Computed values

Crystal & Symmetry & Case & Method & Remark & Result & lab value \\
\hline
monoclinic NiBa$_{2}$As$_{2}$ & No. 12 & - & DFT-r2SCAN & - & ΔH$_{f}$ -0.96 eV per atom & - \\
trigonal Cr$_{2}$BiAgO$_{8}$ & No. 164 & - & DFT-r2SCAN & - & in-plane (ab) electron effective mass 2.2 m0; m$_{e}$* along c 2.2 m0 & - \\
trigonal NaCsB$_{2}$Br$_{8}$ & No. 147 & - & r²SCAN+rVV10 & - & average atomic basin volume of cesium from Bader analysis 37.0 Å³; average atomic basin volume of sodium from Bader analysis 10.0 Å³; average atomic basin volume of boron from Bader analysis 4.5 Å³; average atomic basin volume of bromine from Bader analysis 36.2 Å³ & - \\
tetragonal Au$_{5}$MgCa & No. 119 & - & DFT-r2SCAN & - & shear modulus 24.7 GPa; Young's modulus 68.5 GPa; ν 0.39; ρ 12.8 g/cm^3; hydrostatic bulk modulus 102 GPa; universal anisotropy index A^U 0.85 & - \\
trigonal InMg$_{2}$Sc$_{3}$ & No. 164 & (10$\bar{1}$2)-oriented surface, InMg2Sc3-terminated, with InMg2Sc3 beneath & DFT-r2SCAN & - & direction-averaged surface stress (tensile positive) 0.6 N/m & - \\
amorphous Si$_{0.64}$Ca$_{0.23}$Zr$_{0.13}$O$_{0.81}$N$_{0.64}$ & - & - & r²SCAN+rVV10 & a learned potential made the glass; this method failed its lab check; its conductivities tend to be low & κ$_{AF}$ at 100 K 0.426 W/mK; κ$_{AF}$ at 150 K 0.608 W/mK; κ$_{AF}$ at 200 K 0.736 W/mK; κ$_{AF}$ at 250 K 0.829 W/mK; κ$_{AF}$ at 400 K 0.991 W/mK; κ$_{AF}$ at 500 K 1.05 W/mK & - \\
wurtzite CdSe & No. 186 & - & r²SCAN+rVV10 & - & high-frequency edge of the phonon DOS 207 cm⁻¹; ω$_{LO}$,max at Γ 207 cm⁻¹; centroid of the phonon DOS 124 cm⁻¹; Debye temperature from the mean lattice vibrational frequency 237 K; widest gap in the phonon density of states 32 cm⁻¹; vibrational zero-point energy 23.0 meV/atom & zone-centre LO phonon = 213 cm⁻¹ (wurtzite, A1, Raman), Debye temperature = 180 K \\
Sc3Se4 & C2/m & - & DFT-r2SCAN & - & CIELAB lightness L* 57; colour parameter a* -4; colour coordinate b* -10; CIELAB chroma C* 11 & - \\
cubic IrNaK$_{2}$H$_{6}$ & No. 225 & biaxial ε$_{∥}$ = -0.8%, (110) plane & OFR2 & - & calculated band gap 2.70 eV & - \\
orthorhombic FeAsO$_{4}$ & No. 74 & - & r²SCAN+U & - & average Fe Bader charge 2.02 e; average As Bader charge 2.85 e; average O Bader charge -1.22 e & - \\
InAs & P42/mnm & - & r²SCAN+rVV10 & - & average atomic basin volume of indium from Bader analysis 24.4 Å³; average atomic basin volume of arsenic from Bader analysis 34.9 Å³ & - \\
hexagonal BiAgCa & No. 186 & - & r²SCAN+rVV10 & - & average Ca vibrational frequency ω$_{av}$ 151 cm⁻¹; average Ag vibrational frequency ω$_{av}$ 85 cm⁻¹; average Bi vibrational frequency ω$_{av}$ 82 cm⁻¹ & - \\
tetragonal CoLaPN & No. 129 & - & DFT-r2SCAN & - & average atomic basin volume of lanthanum from Bader analysis 19.1 Å³; average atomic basin volume of cobalt from Bader analysis 11.4 Å³; average atomic basin volume of phosphorus from Bader analysis 12.7 Å³; average atomic basin volume of nitrogen from Bader analysis 14.7 Å³ & - \\
amorphous Ge37Te63 & - & - & r²SCAN with HSE06's shift & a learned potential made the glass; this method failed a lab check: Tauc gap, between like materials & calculated optical band gap E$_{g}$ from the Tauc plot 0.468 eV & - \\
HfGa2 & I41/amd & - & DFT-r2SCAN & - & temperature coefficient of resistivity at 300 K 0.36 % per K; resistivity ρ at T = 77 K 4.1 μΩ-cm; 8 nm wire resistivity at 300 K along the best of three axes 37 μΩ-cm; 300 K current-weighted mean free path of conduction electrons 8.2 nm; Drude relaxation time at 300 K 12 fs; electronic thermal conductivity κ$_{e}$ at 300 K estimated using the Wiedemann-Franz law 31 W/mK & - \\
orthorhombic CuGdSrSe$_{3}$ & No. 62 & - & r²SCAN+rVV10 and PBEsol & - & vibrational frequency with the highest IR intensity 144 cm⁻¹; band strength A of the most intense IR absorption 333 km/mol; combined IR intensity of all vibrational modes 1186 km/mol; highest LO frequency of the IR-active modes 204 cm⁻¹ & - \\
tetragonal SnFe$_{13}$Pr$_{6}$ & No. 140 & - & DFT-r2SCAN & - & total mag. moment w/o 4f contribution 0.00 μB per formula unit & - \\
Mg8Au2In & C2/m & - & DFT-r2SCAN & - & hyperbolic bandwidth 0.00 eV; mean ε2 over 800–2500 nm (interband only, no Drude term) 57 & - \\
orthorhombic Zn$_{6}$Cu$_{2}$Ag$_{2}$LuLa & No. 44 & +1.6% (010) biaxial strain, out-of-plane dimension fixed & SevenNet-l3i5 (machine-learned potential) & - & lowest Γ-point phonon frequency excluding acoustic modes (imaginary reported as negative) 36.32 cm⁻¹ & - \\
orthorhombic Pt$_{2}$EuCeGe$_{4}$ & No. 38 & - & DFT-r2SCAN & - & average atomic basin volume of cerium from Bader analysis 21.5 Å³; average atomic basin volume of europium from Bader analysis 19.7 Å³; average atomic basin volume of platinum from Bader analysis 23.4 Å³; average atomic basin volume of germanium from Bader analysis 19.6 Å³ & - \\
orthorhombic AlWV$_{4}$ & No. 65 & - & DFT-r2SCAN & - & K$_{0}$ 177 GPa & - \\
trigonal NiSe & No. 164 & 2D sheet, 2L & BEEF-vdW & - & cleavage energy 0.24 J/m^2 & - \\
hexagonal In$_{5}$Ir$_{6}$B$_{2}$ & No. 189 & - & DFT-r2SCAN & - & C11 249 GPa; C12 125 GPa; C13 125 GPa; C33 365 GPa; C44 73.8 GPa & - \\
cubic Zr$_{2}$ZnSe$_{4}$ & No. 227 & - & DFT-r2SCAN & - & atomic volume 23.7 A^3/atom & - \\
trigonal HfRb$_{2}$Cl$_{6}$ & No. 164 & - & DFT-r2SCAN & - & lowest Γ-point phonon frequency excluding acoustic modes (imaginary reported as negative) 32.31 cm⁻¹; direction-averaged optical dielectric constant 2.828; isotropically averaged refractive index n(λ → ∞) 1.681; Δn (n$_{e}$ − n$_{o}$) -0.021 & - \\
monoclinic CrInSe$_{3}$ & No. 11 & - & r²SCAN+rVV10 & - & Néel point 100 K; magnetic transition temperature from mean-field theory (MFT) 216 K; paramagnetic Curie–Weiss temperature 90 K; bandwidth of the spin-wave dispersion 64 meV; maximum magnon velocity v$_{max}$ 10 km/s & - \\
monoclinic MoS$_{2}$ & No. 12 & - & r²SCAN+D4 & - & ΔH$_{f}$ -0.82 eV per atom & MoS2 (P63/mmc): formation enthalpy = -275 kJ/mol (298 K) \\
K2MoO2S2 & C2/c & - & r²SCAN and r²SCAN+rVV10 & - & ε$_{s}$ 6.2 & - \\
tetragonal CoAgTlBr$_{4}$ & No. 82 & - & DFT-HSE06 & - & calculated band gap 3.12 eV & - \\
rhombohedral Pb$_{5}$Ge$_{2}$Si$_{3}$ & No. 160 & - & MS1 & - & calculated band gap 0.00 eV & - \\
triclinic C$_{9}$H$_{15}$NO$_{7}$S & No. 1 & - & r²SCAN+rVV10 & - & electron occupation of the 2p subshell per carbon atom 2.6; C 2p-band center vs. VBM (occupied states) -5.12 eV; electron occupation of the 1s subshell per hydrogen atom 0.6; H 1s-band center vs. VBM (occupied states) -5.18 eV; electron occupation of the 2p subshell per oxygen atom 4.6; O 2p-band center vs. VBM (occupied states) -3.80 eV & - \\
orthorhombic IrCaO$_{3}$ & No. 63 & point defect Se$_\text{O}$ (4-fold site), substitution level 1/18 & DFT-HSE06 & - & density of states within about 0.4 eV of the Fermi energy 0.244 states/eV per atom & - \\